SrPtAl2Si in I4mm was studied in optB88-vdW, where its formation energy equals -0.84 eV/atom.

Ti4Al2CO in P-3m1 was studied in r2SCAN meta-GGA, where its formation energy equals -1.18 eV/atom.